Simulation summary

Formula & Space group & Case & Theory & Remark & Result \\
\hline
tetragonal CaMg$_2$NBi & P4/mmm & lattice parameters set to CaMg$_2$NSb values & HSE06 hybrid DFT & - & calculated smallest direct gap 0.184 eV; median energy of the optical transitions 3.930 eV \\
LaOsO4 & P21/c & - & r2SCAN meta-GGA & - & density 8.22 g/cm³; energy above competing phases 3 meV/atom; cohesive energy 6.20 eV/atom \\
tetragonal Sc$_2$Au$_3$ & I4/mmm & - & r2SCAN meta-GGA & - & volume 18.8 Å³/atom \\
K2IBr & Pmmn & - & r2SCAN+rVV10 shifted to the HSE06 gap & - & onset of direct absorption at 1 per μm 5.10 eV; calculated onset above band gap 0.13 eV; onset of direct absorption at 10 per μm 6.18 eV; direct absorption at 589 nm 0.00 per μm; efficiency of an ideal solar cell 0.5 μm thick by direct absorption 0.0 % \\
monoclinic Nb$_6$Mo$_5$Al & C2/m & - & r2SCAN meta-GGA & - & lattice constant a 7.899 Å; lattice constant b 13.68 Å; lattice constant c 4.534 Å \\
HP3-silicon disulfide & - & Re replacing Si, 1-in-8 replacement & OFR2 & - & onset of strong absorption (10 per μm) 2.614 eV; reflectance at 589 nm 22.35 %; refractive index at 589 nm 2.793; extinction coefficient at 589 nm 0.015; refractive index at 193 nm 2.309; extinction coefficient at 193 nm 1.811 \\
tetragonal HfZrCo$_2$Ir$_2$Zn$_2$ & P$\bar{4}$m2 & - & r2SCAN meta-GGA & - & largest spin moment within a sphere 1.28 μB; best other order less best altermagnet -9.2 meV per magnetic atom \\
Cu2SiSe2S & Cmc21 & electrons & HSE06 + spin-orbit coupling & - & Seebeck coefficient at 900 K (doping 1e+18 per cm³) -689 μV/K; Seebeck coefficient at 900 K (doping 1e+19 per cm³) -491 μV/K; Seebeck coefficient at 900 K (doping 1e+20 per cm³) -296 μV/K; Seebeck coefficient at 900 K (doping 1e+21 per cm³) -120 μV/K \\
cubic Ca$_4$Ir$_7$As$_6$ & Im$\bar{3}$m & - & r2SCAN meta-GGA & - & plasma frequency 2.07 eV; rms Fermi velocity 2.57 ×10⁵ m/s; resistivity times mean free path 33.0 ×10⁻¹⁶ Ω m² \\
triclinic ScPSe$_3$S & P$\bar{1}$ & N replacing S, defect formation energy minimized over growth conditions & r2SCAN+rVV10 with HSE06 band edges & further charges may be stable & formation energy with Fermi level at valence band top (charge +1) 1.79 eV; formation energy with Fermi level at valence band top (charge -1) 2.67 eV \\
monoclinic Ag$_2$Cr$_2$VS$_6$ & C2/m & - & r2SCAN meta-GGA & - & net magnetic moment 0.64 μB/atom \\
hexagonal SrPtZn & P6$_3$/mmc & lattice parameters set to BaPtZn values & GGA-PBEsol & - & calculated band gap 0.00 eV \\
BaMgPdSn2 & P4/nmm & - & r2SCAN meta-GGA & - & resistivity times mean free path along worst axis 37.7 ×10⁻¹⁶ Ω m² \\
tetragonal Nb$_2$VRh & P4/mmm & +4.5% biaxial (001) strain at constant perpendicular cell length & WC & - & calculated band gap 0.00 eV \\
a-N$_{35}$Ta$_{65}$ & - & - & r2SCAN meta-GGA & a learned potential made the glass; some cells are partly ordered & Kubo-Greenwood resistivity at 300 K 233 μΩ cm \\
C6H8N2OS & P21/c & - & r2SCAN+rVV10 & - & electrons per atom (filled shells, C 2p) 2.6; band centre from the valence band top (filled shells, C 2p) -5.16 eV; electrons per atom (filled shells, H 1s) 0.6; band centre from the valence band top (filled shells, H 1s) -5.57 eV; electrons per atom (filled shells, O 2p) 4.6; band centre from the valence band top (filled shells, O 2p) -3.48 eV \\